Calculated properties

With r2SCAN+rVV10, we obtain for Ba<sub>4</sub>Zn<sub>3</sub> (I4/mmm, #139) a volume of the unit cell of 541.7 Å³ and a number of atoms in the cell of 14.

Calculations on ZrVN (P3m1, #156) with r2SCAN+SOC yield a volume of the unit cell (3 atoms) of 39.88 Å³ and a volume per atom of 13.29 Å³.

Calculations on LaCu2Ge2 (I4/mmm) with SevenNet-0 (machine-learned potential) yield a volume of the unit cell of 183.7 Å³ and a number of formula units Z of 2.

With HSE, we obtain for MgGa2O4 (R3m) a volume of the unit cell (hexagonal axes) of 431.3 Å³ and a number of formula units Z of 6.

With r²SCAN, we obtain for HfTiRu<sub>2</sub> (P4/mmm, #123) a volume of the unit cell (4 atoms) of 62.60 Å³.

With r2SCAN+U, we obtain for TiWO<sub>4</sub> (I4<sub>1</sub>/amd, #141) a unit cell volume (24 atoms) of 233.0 Å³.

Calculations on ReSeTe (P-3m1) with PBE+D3(BJ) yield a conventional cell volume of 128.2 Å³ and a number of formula units Z of 2.

With r2SCAN+rVV10, we obtain for C<sub>7</sub>H<sub>10</sub>N<sub>2</sub> (P2<sub>1</sub>/c, #14) a cell volume V (Z = 4) of 653.6 Å³.

With r²SCAN, we obtain for RbKCa2Sb2 (P4mm) a unit cell volume of 241.9 Å³, a number of formula units Z of 1 and a volume per atom of 40.32 Å³.

Calculations on GaAl<sub>2</sub>BN<sub>4</sub> (P3m1, #156) with GGA-PBEsol yield a unit cell volume of 76.64 Å³, a number of atoms in the cell of 8 and a volume per atom of 9.580 Å³.

With LDA, we obtain for Ga<sub>2</sub>AlSb<sub>3</sub> (Cm, #8) a cell volume V of 671.7 Å³ and a number of atoms in the cell of 24.

Calculations on Cu<sub>6</sub>SnGe (P4/mmm, #123) with HSE yield a unit-cell volume of 109.0 Å³ and a number of atoms in the cell of 8.

Calculations on BePb<sub>4</sub>S<sub>5</sub> (Immm, #71) with GGA-PBEsol yield a volume of the conventional unit cell of 458.5 Å³ and a number of atoms in the cell of 20.

Calculations on TiO<sub>2</sub> (titanium dioxide) (P2<sub>1</sub>/c, #14) with r²SCAN yield a cell volume of 185.0 Å³ and a number of atoms in the cell of 18.

Calculations on alpha-pentatantalum trisilicide (I4/mcm, #140) with revPBE yield a unit cell volume (32 atoms) of 518.4 Å³ and a volume per atom of 16.20 Å³.

With PET-OMat-S+D3(BJ) (machine-learned potential), we obtain for BeZn<sub>2</sub>SeTe<sub>2</sub> (P3m1, #156) a unit cell volume of 144.9 Å³, a number of atoms in the cell of 6 and a volume per atom of 24.15 Å³.